First-principles data

We ran r2SCAN on fluorapatite (Ca₅P₃O₁₂F) and found that its rms displacement at 298 K (F, c) is 0.189 Å and its rms displacement at 298 K (F, perpendicular to c) is 0.095 Å.
We ran r2SCAN on Ba₃ZnB₅O₁₄P (Pmn2₁) and found that its rms displacement at 298 K (O, a) is 0.088 Å, its rms displacement at 298 K (O, b) is 0.095 Å and its rms displacement at 298 K (O, c) is 0.097 Å.
We ran r²SCAN+U on BaMn(PO4)F2 (P21/c) and found that its rms displacement at 298 K (Ba, a) is 0.105 Å, its rms displacement at 298 K (Ba, b) is 0.092 Å, its rms displacement at 298 K (Ba, c) is 0.086 Å, its rms displacement at 298 K (Mn, a) is 0.079 Å, its rms displacement at 298 K (Mn, b) is 0.079 Å and its rms displacement at 298 K (Mn, c) is 0.073 Å.
When CeLa₃Rb₄Se₈ (R3̄m) is calculated with r²SCAN+rVV10, the rms displacement at 298 K (Se, c) is 0.107 Å and the rms displacement at 298 K (Se, perpendicular to c) is 0.104 Å.
We ran r2SCAN on TiZnGd₂O₆ (P2₁/c) and found that its rms displacement at 298 K (Ti, a) is 0.065 Å, its rms displacement at 298 K (Ti, b) is 0.067 Å, its rms displacement at 298 K (Ti, c) is 0.065 Å, its rms displacement at 298 K (O, a) is 0.079 Å, its rms displacement at 298 K (O, b) is 0.077 Å and its rms displacement at 298 K (O, c) is 0.080 Å.
When VBaO₃Cl (Pnma) is calculated with r2SCAN, the rms displacement at 298 K (O, a) is 0.112 Å, the rms displacement at 298 K (O, b) is 0.101 Å, the rms displacement at 298 K (O, c) is 0.111 Å, the rms displacement at 298 K (Cl, a) is 0.112 Å, the rms displacement at 298 K (Cl, b) is 0.103 Å and the rms displacement at 298 K (Cl, c) is 0.144 Å.
We ran r2SCAN on Mg₂AsN₃ (Cmc2₁) and found that its rms displacement at 298 K (N, a) is 0.070 Å, its rms displacement at 298 K (N, b) is 0.068 Å and its rms displacement at 298 K (N, c) is 0.075 Å.
We ran r2SCAN on perovskite IrSrO₃ and found that its rms displacement at 298 K (O, a) is 0.103 Å, its rms displacement at 298 K (O, b) is 0.093 Å and its rms displacement at 298 K (O, c) is 0.089 Å.